Computed values

| Crystal | Space group | Functional | States at the Fermi level [per eV per atom] |
|---|---|---|---|
| Sc3Rh4Cu | R-3m | r²SCAN | 0.39 |
| orthorhombic Au5Pd6Sc | #71 | r²SCAN | 0.27 |
| orthorhombic CuNi2Sc2 | #71 | r²SCAN | 0.60 |
| L12 Rh3Sc | - | r²SCAN | 0.87 |
| orthorhombic PtCoMg4La2 | #38 | r²SCAN | 0.52 |
| monoclinic NpU2Na3S6 | #12 | r²SCAN | 0.085 |
| Y3TaPt12 | P4/mmm | r²SCAN | 0.43 |
| LaYPd2Ga2 | P-3m1 | r²SCAN | 0.82 |
| tetragonal Ru3V2Mg | #123 | r²SCAN | 0.44 |
| orthorhombic Pt6Ni5Cr | #71 | r²SCAN | 1.02 |
| Zr6IrGa2 | P-62m | r²SCAN | 1.13 |
| orthorhombic Pt2Sb | #41 | r²SCAN | 0.47 |
| cubic IrRuScY | #216 | r²SCAN | 0.44 |
| Am4Ti4O9S4 | Cm | r²SCAN | 0.62 |
| antiperovskite tetramanganese nitride | #221 | r²SCAN | 0.44 |
| TaNb3Te8 | P-6m2 | r2SCAN+rVV10 | 0.45 |
| Ti2Ir3Zn2 | C2/m | r²SCAN | 0.45 |
| tetragonal CaTeSe2 | #123 | r2SCAN+rVV10 | 0.27 |
| tetragonal NiCaP2 | #119 | r²SCAN | 0.52 |
| monoclinic Fe3CrP4 | #6 | r²SCAN | 0.38 |
| tetragonal Sn2Ta5Ti | #115 | r²SCAN | 1.11 |
| tetragonal RuCoBaP2 | #119 | r²SCAN | 0.32 |
| orthorhombic Ag7Mg2 | #63 | r²SCAN | 0.25 |
| rhombohedral GaRh2CoSc4 | #166 | r²SCAN | 0.43 |
| orthorhombic ZnScSi | #62 | r²SCAN | 0.56 |
| tetragonal Ga10PtSr2 | #139 | r²SCAN | 0.28 |
| cubic Ga7Ir3 | #229 | r²SCAN | 0.32 |
| Pd4Cu3Te | Fmmm | r²SCAN | 0.41 |
| orthorhombic MnVP | #62 | r²SCAN | 0.60 |
| tetragonal Sn4AuPd3La2 | #115 | r²SCAN | 0.45 |
| monoclinic NpSbSe4 | #12 | r2SCAN+rVV10 | 0.47 |
| rhombohedral MoTa4Se9S | #160 | r2SCAN+rVV10 | 0.40 |